Zr4PN3 in No. 194; DFT-r2SCAN; states at the Fermi level per eV per atom of its element (Zr 4d) 0.31; states at the Fermi level per eV per atom of its element (P 3p) 0.084; states at the Fermi level per eV per atom of its element (N 2p) 0.057
K2Cu3MgF12 in No. 166; DFT-r2SCAN; states at the Fermi level per eV per atom of its element (Cu 3d) 0.91; states at the Fermi level per eV per atom of its element (F 2p) 0.13
Ni4SbAs in Imma; DFT-r2SCAN; states at the Fermi level per eV per atom of its element (Ni 3d) 0.65; states at the Fermi level per eV per atom of its element (Sb 5s) 0.066; states at the Fermi level per eV per atom of its element (Sb 5p) 0.35; states at the Fermi level per eV per atom of its element (As 4s) 0.045; states at the Fermi level per eV per atom of its element (As 4p) 0.37
WNi2Si3 in Pmc21; DFT-r2SCAN; states at the Fermi level per eV per atom of its element (W 5d) 0.35; states at the Fermi level per eV per atom of its element (Ni 3d) 0.21; states at the Fermi level per eV per atom of its element (Si 3p) 0.11